First-principles data

## S2 Se2 Te1 Zn5 (P1)
Stillinger-Weber (force field) results
cell volume (10 atoms): 228.2 Å³

## t-barium tin tetrafluoride
PBE+D3 results
cell volume (Z = 2): 220.8 Å³

## O10 Sr5 Ta2 (P21)
r2SCANh results
cell volume V: 523.9 Å³
number of atoms in the cell: 34

## Mn4 O5 (Cmcm)
PBE results
remark: not the ground state
unit cell volume: 374.3 Å³
number of atoms in the cell: 36
volume per atom: 10.40 Å³

## Bi2 Mg1 Ni2 Zr1 (P-4m2)
r2SCAN results
unit cell volume (Z = 1): 120.5 Å³
volume per atom: 20.08 Å³

## La4 Ni1 Zn1 (P21/m)
r2SCAN results
cell volume: 359.9 Å³
number of formula units Z: 2

## famatinite InGa3As4
HSE06+D3 results
unit cell volume: 372.5 Å³
number of formula units Z: 2

## In1 N1 Ni3 (Pm-3m)
r2SCAN+rVV10 results
unit cell volume: 55.95 Å³
number of atoms in the cell: 5

## NbC (P-6m2)
PET-MAD-S 1.6 (machine-learned potential) results
cell volume V: 23.31 Å³
number of formula units Z: 1
volume per atom: 11.65 Å³

## Pt1 Y2 Zn1 (Fm-3m)
r2SCAN results
unit cell volume (16 atoms): 346.9 Å³

## Ag3 Al1 Ca4 (Pmm2)
r2SCAN results
volume of the unit cell (Z = 1): 216.6 Å³

## Bi2S3 (bismuth trisulfide) (R-3m)
HSE06+D3 results
unit cell volume (hexagonal axes, 15 atoms): 371.2 Å³
volume per atom: 24.75 Å³

## HgMg3O4 (P-4m2)
AM05 results
unit cell volume: 106.0 Å³
number of formula units Z: 1

## MgTa2O6 (magnesium ditantalate) (P42/mnm)
PET-OMat-S (machine-learned potential) results
cell volume (Z = 2): 211.3 Å³

## CuAgAu2 (P4/mmm)
r2SCAN results
cell volume V: 64.08 Å³
number of formula units Z: 1

## Pt4 Sc5 Sn1 (P4/mmm)
PET-OMat-S (machine-learned potential) results
unit-cell volume: 191.3 Å³
number of atoms in the cell: 10
volume per atom: 19.13 Å³

## Fe3 Mn1 V4 (P4/mmm)
r2SCAN results
unit cell volume (8 atoms): 99.20 Å³

## Hf1 I2 Se2 (C2/m)
rVV10 results
unit-cell volume (Z = 4): 651.1 Å³
volume per atom: 32.55 Å³

## Pt4 Sc1 Sr2 Y1 Zn2 (C222)
PET-OMat-S (machine-learned potential) results
cell volume: 450.0 Å³
number of formula units Z: 2
volume per atom: 22.50 Å³

## N4 Sc2 Sn3 (R-3m)
r2SCAN+rVV10 results
unit-cell volume (hexagonal axes, Z = 3): 411.5 Å³
volume per atom: 15.24 Å³

## Fe1 Ga2 N3 (Pmn21)
r2SCAN results
volume of the conventional unit cell: 271.7 Å³
number of atoms in the cell: 24
volume per atom: 11.32 Å³

## La2 Mn1 O6 Sn1 (C2/m)
PBEsol results
unit-cell volume (20 atoms): 265.6 Å³
volume per atom: 13.28 Å³

## C4H7BF2N2O2 (P21/c)
r2SCAN+rVV10 results
unit cell volume (Z = 4): 644.4 Å³

## Cd4 Mg1 O5 (R3m)
PBE+D3(BJ) results
unit cell volume (hexagonal axes): 474.4 Å³
number of formula units Z: 3